## SrCrU2N5 [Immm]
r2SCAN meta-GGA results
total spin moment: 0.00 μB/formula unit

## CsCa(N3)Cl2 [Pnma]
r2SCAN meta-GGA results
magnetic moment per formula unit: 0.00 μB

## MgTe [F-43m]
HSEsol results
total magnetic moment: 0.00 μB per formula unit

## Ba2HfOS3 [Pnnm]
r2SCAN meta-GGA results
magnetic moment: 0.00 μB per formula unit

## CdPuO2(TeO3)2 [C2/m]
r2SCAN+rVV10 results
total spin moment per formula unit: 2.00 μB

## Ti4VSn3 [P-31m]
r2SCAN meta-GGA results
magnetic moment: 0.69 μB/formula unit

## GeSi7 [I-42m]
r2SCAN+rVV10 results
magnetic moment: 0.00 μB per formula unit

## Ce2Ni5B4 [C2/m]
r2SCAN meta-GGA results
total magnetization: 0.00 μB per formula unit